| compound | space group | theory | remark | result |
|---|---|---|---|---|
| SnSc₂MgO₆ | R3, No. 146 | DFT-r2SCAN | - | volume of the unit cell (hexagonal axes, 30 atoms) 344.8 Å³ |
| CoGe | Pnma | DFT-PBE | - | volume of the unit cell (Z = 4) 107.2 Å³; volume per atom 13.40 Å³ |
| Ir4AlGa3 | Im-3m | PET-MAD-S 1.6 (machine-learned potential) | - | volume of the unit cell (16 atoms) 219.8 Å³ |
| ReMo₄S₉Te | Cm, No. 8 | r2SCAN+D3(BJ) | - | volume of the unit cell (Z = 2) 564.0 Å³; volume per atom 18.80 Å³ |
| BaAu2PbTe4 | I222 | GAM | doubtful: it relaxed to a cell whose proportions differ from the given one's by over 8% | volume of the unit cell (Z = 2) 652.4 Å³ |
| In₃CuSr₄ | Pmm2, No. 25 | DFT-r2SCAN | - | volume of the unit cell 275.5 Å³; number of atoms in the cell 8 |
| AlGaBiInSb₄ | Ama2, No. 40 | DFT-r2SCAN | - | volume of the unit cell (Z = 4) 1093 Å³; volume per atom 34.16 Å³ |
| In₄Al₂N₃P₃ | Cm, No. 8 | DFT-PBE | - | volume of the unit cell 451.8 Å³; number of atoms in the cell 24 |
| Cu₃Co₃Pt₂ | C222, No. 21 | mBEEF | doubtful: the cell isn't fully relaxed | volume of the unit cell 198.0 Å³; number of formula units Z 2; volume per atom 12.37 Å³ |
| ordered Hg₀.₂Zn₀.₈S | I-4, No. 82 | DFT-PBEsol | - | volume of the unit cell (20 atoms) 405.3 Å³ |
| SiTe | P2₁3, No. 198 | r2SCAN+rVV10 | - | volume of the unit cell (8 atoms) 200.9 Å³ |
| La3Ir2In3 | P-62m | DFT-r2SCAN | - | volume of the unit cell 206.0 Å³; number of atoms in the cell 8 |